{"compound": "melilite-type Sr2MnSi2O7", "method": "r2SCAN+U", "shear modulus μ [GPa]": 39, "Young modulus [GPa]": 101}
{"compound": "Sr4Ga3Si", "space_group": "Pmm2, No. 25", "method": "r2SCAN", "enthalpy of formation [eV per atom]": -0.50}
{"compound": "P63/mmc Nb4AlC3(0001) on P21/c Ba3P14(011)", "method": "r2SCAN+rVV10", "remark": "this method failed a lab check: work of separation", "work of separation W_sep [J/m2]": 2.30}
{"compound": "B2AsP", "space_group": "P-4m2, No. 115", "system": "superlattice with 1/1 periodicity", "method": "r2SCAN", "absorption edge at α = 10 μm⁻¹ [eV]": 3.646, "reflectance (589 nm) [%]": 27.45, "RI at 589 nm": 3.201, "optical extinction coefficient at a wavelength of 589 nm": 0.019, "RI at 193 nm": 2.996, "optical extinction coefficient at a wavelength of 193 nm": 3.905}
{"compound": "Ni4SnAs3", "space_group": "P-6m2", "method": "Meep, on r2SCAN", "wire-grid polarisation extinction ratio for 248 nm light [dB]": 26.2, "wire-grid transmission for the passed polarisation at 248 nm [%]": 50}
{"compound": "Ca3Cu9Ga2", "space_group": "Immm", "method": "r2SCAN", "Cu 3d PDOS per atom integrated over occupied states": 9.8, "occupied Cu 3d band center relative to the Fermi level [eV]": -3.14, "Ga 4s PDOS per atom integrated over occupied states": 1.5, "occupied Ga 4s band center relative to the Fermi level [eV]": -6.71, "Ga 4p PDOS per atom integrated over occupied states": 3.1, "occupied Ga 4p band center relative to the Fermi level [eV]": -3.01}
{"compound": "Al6P5As", "space_group": "C222, No. 21", "method": "GFN1-xTB (tight binding)", "VRH shear modulus G [GPa]": 36.57, "VRH-averaged elastic modulus E [GPa]": 93.33, "Poisson's ratio (Voigt–Reuss–Hill average)": 0.276, "empirically estimated Vickers hardness [GPa]": 5.522, "longitudinal acoustic velocity (polycrystalline average) [km/s]": 6.840, "polycrystalline transverse sound velocity [km/s]": 3.804}
{"compound": "KPtGe2", "space_group": "Cmcm", "method": "r2SCAN", "orbital-resolved DOS at EF for Pt 5d (eV⁻¹ per Pt atom)": 0.26, "orbital-resolved DOS at EF for Ge 4s (eV⁻¹ per Ge atom)": 0.051, "orbital-resolved DOS at EF for Ge 4p (eV⁻¹ per Ge atom)": 0.45}
{"compound": "RbLaIn4I8", "space_group": "Pnnm, No. 58", "method": "DD-RSH-CAM with spin-orbit coupling", "calculated band gap [eV]": 2.71}
{"compound": "Ce3NpO8", "space_group": "R-3m, No. 166", "method": "r2SCAN", "on-site magnetic moment m_Np [Bohr magnetons]": 2.59}
{"compound": "LaAg2Sn2", "space_group": "I4/mmm, No. 139", "method": "revTPSS", "remark": "doubtful: it includes the strain energy of another functional's geometry", "enthalpy of formation [eV per atom]": -0.49}
{"compound": "ordered Hf0.5Ti1.5Ni", "space_group": "Cmcm, No. 63", "method": "r2SCAN", "orbital-resolved DOS at EF for Hf 5d (eV⁻¹ per Hf atom)": 0.93, "orbital-resolved DOS at EF for Ti 3d (eV⁻¹ per Ti atom)": 1.01, "orbital-resolved DOS at EF for Ni 3d (eV⁻¹ per Ni atom)": 0.33}
{"compound": "YZnGe2", "space_group": "I4/mmm, No. 139", "method": "r2SCAN", "reflectance (λ = 450 nm) [%]": 49, "reflectance (λ = 550 nm) [%]": 45, "reflectance (λ = 633 nm) [%]": 50, "reflectance (λ = 650 nm) [%]": 53}
{"compound": "Ge4Te3S", "space_group": "P2/c", "system": "(10-1) surface, ending in Ge4Te3S over Ge4Te3S", "method": "r2SCAN+rVV10", "Δz of surface S (positive away from the slab center) [Å]": -0.22}
{"compound": "BaPbAl4O8", "space_group": "Pm", "method": "r2SCAN", "calculated density [g/cm³]": 4.724, "average nearest-neighbor distance ⟨dNN⟩ [Å]": 1.856, "a-axis length [Å]": 5.132, "length of lattice vector b [Å]": 8.604, "c-axis lattice parameter [Å]": 5.284, "angle between the a and c axes of the conventional cell [degrees]": 119.0}
{"compound": "hcp hafnium", "method": "r2SCAN", "imaginary dielectric function ε2 (interband only) at 3 eV": 17, "imaginary dielectric function ε2 (interband only) at 5 eV": 6.4}
{"compound": "Cs2MgPbTe4", "space_group": "I-42m, No. 121", "method": "r2SCAN", "calculated minimum direct band gap [eV]": 0.938}
{"compound": "LaI2Br", "space_group": "Cmcm, No. 63", "system": "(010) slab", "method": "r2SCAN+rVV10", "surface formation energy [J/m2]": 0.11}
{"compound": "Hg(AsF6)F", "space_group": "P21/c, No. 14", "method": "r2SCAN+rVV10", "electric field gradient (EFG) Vzz at arsenic nuclei [×10²¹ V/m²]": 1.36, "electric field gradient asymmetry η at the arsenic nucleus": 0.69, "abs(CQ) for As [MHz]": 10.2, "max. NQR freq. (As) [MHz]": 5.50}
{"compound": "Fe2Al5Ge3", "space_group": "P1", "method": "r2SCAN", "calculated density [g/cm³]": 5.02, "atomisation energy per atom [eV per atom]": 3.90, "DOS(EF) [per eV per atom]": 0.335}
{"compound": "Y5Ge3", "space_group": "P63/mcm, No. 193", "system": "Ge–Y exchange defect, charge: 0", "method": "r2SCAN", "energy required to interchange two atoms on nearby lattice sites [eV]": 5.08}
{"compound": "Er(SO4)(OH)", "space_group": "P21/c", "method": "r2SCAN", "single-crystal elastic constant C46 [GPa]": -9.0}
{"compound": "Ta2Nb3W", "space_group": "Cmmm, No. 65", "method": "r2SCAN", "average QTAIM charge of Ta [e]": -0.04, "average QTAIM charge of Nb [e]": 0.31, "average QTAIM charge of W [e]": -0.85}
{"compound": "MnNiAu", "space_group": "Cmcm, No. 63", "method": "r2SCAN", "single-crystal elastic constant C44 [GPa]": 82.7, "single-crystal elastic constant C55 [GPa]": 85.0, "single-crystal elastic constant C66 [GPa]": 71.1}
{"compound": "VPt4", "space_group": "I4/m, No. 87", "method": "r2SCAN", "electric field gradient (EFG) Vzz at vanadium nuclei [×10²¹ V/m²]": -0.14, "electric field gradient asymmetry η at the vanadium nucleus": 0.00, "max. NQR freq. (V) [MHz]": 0.038}
{"compound": "C15H18ClF2NO", "space_group": "C2, No. 5", "method": "r2SCAN+rVV10", "average atomic basin volume of carbon from Bader analysis [Å³]": 8.7, "average atomic basin volume of hydrogen from Bader analysis [Å³]": 5.8, "average atomic basin volume of oxygen from Bader analysis [Å³]": 13.9, "average atomic basin volume of nitrogen from Bader analysis [Å³]": 8.3, "average atomic basin volume of chlorine from Bader analysis [Å³]": 34.4, "average atomic basin volume of fluorine from Bader analysis [Å³]": 15.5}
{"compound": "La2RhSn4", "space_group": "Amm2, No. 38", "method": "r2SCAN", "DOS at EF with SOC [per eV per atom]": 0.52}
{"compound": "Hg3Te2IBr", "space_group": "C2/m, No. 12", "method": "r2SCAN+rVV10", "effective mass of electrons [m₀]": 0.43}
{"compound": "BaSrZn2In2", "space_group": "P-3m1, No. 164", "method": "HSE12", "volume per atom [Å³/atom]": 29.4}
{"compound": "Sc5Ru", "space_group": "C2/m, No. 12", "method": "r2SCAN", "largest site-resolved magnetic moment [Bohr magnetons]": 0.60, "magnetisation μ0M [T]": 0.00, "unsigned degree of spin polarisation at EF [%]": 0.00, "lowest energy among non-FM spin configurations, referenced to FM [meV per magnetic atom]": -18}
{"compound": "Ta4BC", "space_group": "P2/m", "method": "r2SCAN", "real part of the dielectric function at 633 nm": 7.0, "imaginary part of the dielectric constant at a wavelength of 633 nm": 20}
{"compound": "Cs2Mg2SbAs", "space_group": "P4mm, No. 99", "method": "r2SCAN+rVV10", "ΔE_hull [meV atom⁻¹]": 15, "atomisation energy per atom [eV per atom]": 2.63, "calculated density [g/cm³]": 4.30, "formation enthalpy with spin-orbit coupling [eV per atom]": -0.794}